Calculated properties

Crystal, Space group, Method, Result
ScMgGe, "Pnma, no. 62", r²SCAN, Sc local moment 0.21 Bohr magnetons
Ag2SnTe2S, "Cmc21, no. 36", r²SCAN+rVV10, shear modulus 12.1 GPa; elastic modulus 33.3 GPa; Poisson coefficient 0.38; crystal density 5.82 g/cm3; modulus of hydrostatic compression 46.1 GPa; A_U 0.40
Pd8Ge2Te, "C2/m, no. 12", r²SCAN, elastic constant C44 56.6 GPa; elastic constant C55 26.4 GPa; elastic constant C66 58.7 GPa; elastic constant C15 -15.5 GPa; elastic constant C25 2.0 GPa; elastic constant C35 -0.8 GPa
ordered Ba1.5Ca0.5PN3, "P-3m1, no. 164", r²SCAN, calcium electric field gradient (V_zz) -1.25 ×10²¹ V/m²; Ca-site field-gradient asymmetry parameter 0.00; Ca quadrupolar coupling constant C_Q (absolute value) 1.24 MHz; frequency of the uppermost Ca NQR line 0.265 MHz; phosphorus electric field gradient (V_zz) 9.52 ×10²¹ V/m²; P-site field-gradient asymmetry parameter 0.00